DFT results

PET-OMat-S (machine-learned potential) predicts that CdPbTe₂ (Pmc2₁) has a unit cell volume (8 atoms) of 329.7 Å³ and a volume per atom of 41.22 Å³. DFT-PBEsol gives Sn₂InLu (P4/nmm) a volume of the conventional unit cell (8 atoms) of 191.1 Å³. HSE12s gives hexagonal Sc3In (P63/mmc) a unit cell volume of 188.8 Å³ and a number of atoms in the cell of 8. CHGNet 0.3.0 (machine-learned potential) gives Pb₈S₇Se (P2/m) a unit cell volume of 441.5 Å³, a number of formula units Z of 1 and a volume per atom of 27.60 Å³. DFT-PBEsol predicts that Cu₂ZrSb (P6₃/mmc) has a cell volume of 134.2 Å³ and a number of formula units Z of 2. DFT-r2SCAN gives Sc₃Ga₂InN₆ (Amm2) a unit-cell volume of 309.2 Å³ and a number of atoms in the cell of 24. DFT-r2SCAN gives Ta₂EuRa₃O₉ (P-3m1) a unit cell volume (Z = 1) of 236.1 Å³. optB86b-vdW predicts that wurtzite magnesia (P6₃mc) has a unit-cell volume (4 atoms) of 47.79 Å³. DFT-PBEsol gives Cr3FeAl4 (P4/mmm) (remark: not the ground state) a unit cell volume of 104.2 Å³, a number of formula units Z of 1 and a volume per atom of 13.03 Å³. DFT (LDA) gives boron monosulfide (Fmm2) a unit cell volume (16 atoms) of 214.5 Å³. r²SCAN+D3(BJ) gives YbOCl (C2/m) a unit cell volume of 215.7 Å³, a number of atoms in the cell of 12 and a volume per atom of 17.98 Å³. PET-OMat-S (machine-learned potential) gives niobium arsenide (I4₁md) a unit cell volume (8 atoms) of 143.0 Å³ and a volume per atom of 17.87 Å³.